compound, space group, case, functional, result, observed
InP (indium phosphide), -, -, WC, calculated min. direct gap 0.523 eV, band gap 1.35 eV (cubic (-43m))
rock-salt SnSb, Fm-3m, -, LDA (VWN), average DOS within approximately ±0.2 eV of the Fermi level 0.451 states/eV per atom; ⟨v_F⟩ 13.49 10⁵ m/s, -
ScGa5(BO3)6, "P-3, No. 147", (10-14) surface, r2SCAN, surface ionization potential (IP) 7.60 eV, -
SrCrF4, Cmc21, -, r2SCAN+rVV10, calculated electronic band gap 1.72 eV, -
NaLaGe, "Pnma, No. 62", -, r2SCAN, mass per unit volume 4.77 g/cm³; cohesion energy 3.54 eV atom⁻¹; total DOS at the Fermi energy 0.03 per eV per atom, -
Ra2InO3Cl, P4/nmm, -, r2SCAN, mass per unit volume 7.52 g/cm³; energy above the lowest-energy combination of other phases -31 meV atom⁻¹; cohesion energy 4.65 eV atom⁻¹, -
Ba3Sc2O5Cl2, I4/mmm, -, r2SCAN0, magnetic moment per atom 0.00 Bohr magnetons per atom, -
K3Hg6Sn4F23, C2/m, -, HSE06, calculated electronic band gap 3.47 eV, -